Computed values

Task: estimate the DFT (r2SCAN) result for Au2TiAl (space group Fm-3m).
Answer: plasma energy 4.66 eV, Fermi velocity v$_{F}$ (rms) 5.72 ×10⁵ m/s and ρ$_{0λ}$ product 13.4 ×10⁻¹⁶ Ω m²

Q: What does DFT (r2SCAN) give for Ba$_{3}$MgTaNbO$_{9}$ (space group P3m1)?
A: The effective mass of holes in the a–b plane is 2.1 m0 and the hole effective mass along the c axis is 2.2 m0.